Calculations on SiO2 (P6222) with PBE yield a unit cell volume (9 atoms) of 125.8 Å³. With r²SCAN, we obtain for Nb3PdCu (I4mm) a unit cell volume of 161.9 Å³ and a number of formula units Z of 2. Calculations on MgZn<sub>2</sub>O<sub>3</sub> (C2, #5) with rigid-ion Morse (force field) yield a unit cell volume (Z = 4) of 283.4 Å³ and a volume per atom of 11.81 Å³. Calculations on NaAlGeO4 (I-4) with r²SCAN yield a cell volume V (14 atoms) of 195.2 Å³. Calculations on InSiS<sub>3</sub> (P-31m, #162) with PET-MAD-S 1.6+D3(BJ) (machine-learned potential) yield a cell volume (10 atoms) of 215.9 Å³. Calculations on GeZrSi<sub>2</sub>O<sub>8</sub> (I-4m2, #119) with PBEsol yield a cell volume V (Z = 2) of 245.3 Å³ and a volume per atom of 10.22 Å³. With r²SCAN, we obtain for Tb2YN (P-3m1) a cell volume (Z = 1) of 96.64 Å³ and a volume per atom of 24.16 Å³. With TM, we obtain for MgScGa (F-43m, #216) a unit cell volume of 261.8 Å³ and a number of atoms in the cell of 12. Calculations on Ta2Cr3Ge (R-3m) with r²SCAN yield a conventional cell volume (hexagonal axes) of 250.4 Å³, a number of atoms in the cell of 18 and a volume per atom of 13.91 Å³. Calculations on Mg2LaPt2 (I4/mmm) with r²SCAN yield a unit cell volume (10 atoms) of 211.3 Å³ and a volume per atom of 21.13 Å³. With PET-OMat-S+D3(BJ) (machine-learned potential), we obtain for lithium indium telluride (P3m1, #156) a conventional cell volume (Z = 1) of 127.2 Å³. With EAM (force field), we obtain for ZrFePd<sub>2</sub> (I4/mmm, #139) a conventional cell volume of 126.9 Å³ and a number of formula units Z of 2. With PBE, we obtain for AgNbWO<sub>6</sub> (R3, #146) a unit cell volume (hexagonal axes) of 362.2 Å³ and a number of formula units Z of 3. With MACE-MPA-0 (machine-learned potential), we obtain for Pd8Au3 (C2/m) a unit cell volume (22 atoms) of 356.9 Å³. With r²SCAN+U, we obtain for MnTiO<sub>2</sub>F<sub>2</sub> (Pmmm, #47) a unit cell volume of 140.3 Å³ and a number of formula units Z of 2. Calculations on Ba<sub>2</sub>AgB<sub>2</sub>S<sub>6</sub> (C2/m, #12) with MACE-MPA-0 (machine-learned potential) yield a unit cell volume of 533.9 Å³ and a number of atoms in the cell of 22. With PBEsol, we obtain for Ga4AlP5 (I-4m2) a conventional cell volume of 403.7 Å³, a number of formula units Z of 2 and a volume per atom of 20.19 Å³. With BEEF-vdW, we obtain for URhSb (F-43m, #216) a cell volume of 287.3 Å³ and a number of atoms in the cell of 12. With PET-OMat-S (machine-learned potential), we obtain for NbAl<sub>2</sub>Mn<sub>3</sub> (P4/mmm, #123) a unit cell volume (Z = 1) of 80.75 Å³ and a volume per atom of 13.46 Å³. With MACE-MPA-0+D3(BJ) (machine-learned potential), we obtain for Ca2 La1 O6 Ru1 (P-1, No. 2) (remark: doubtful) a unit cell volume (10 atoms) of 139.1 Å³. Calculations on Mg5Ni2Mn5O7 (P4/mmm) with r²SCAN yield a unit cell volume (Z = 1) of 201.6 Å³. Calculations on Sc<sub>2</sub>AlN<sub>3</sub> (C2/m, #12) with PET-OMAD-S (machine-learned potential) yield a unit cell volume of 246.3 Å³, a number of atoms in the cell of 24 and a volume per atom of 10.26 Å³. Calculations on Mg<sub>2</sub>Hg<sub>4</sub>S<sub>3</sub>Te<sub>3</sub> (P3m1, #156) with PET-MAD-S 1.6 (machine-learned potential) yield a volume of the conventional unit cell of 353.6 Å³ and a number of atoms in the cell of 12. Calculations on KGaH2 (Cmcm) with r²SCAN yield a unit-cell volume (Z = 4) of 287.9 Å³ and a volume per atom of 17.99 Å³.